Simulation summary

## ScYAlN₃ in P3m1
LDA results
conventional cell volume: 65.88 Å³
number of atoms in the cell: 6

## MgPb in Pmma
PBEsol results
cell volume V (Z = 2): 101.0 Å³
volume per atom: 25.24 Å³

## ScTi₃N₄ in Pm3̄m
PET-OMAD-S (machine-learned potential) results
volume of the conventional unit cell: 77.22 Å³
number of formula units Z: 1

## Cs2Te in Fm-3m
PBEsol results
unit cell volume (12 atoms): 677.2 Å³
volume per atom: 56.43 Å³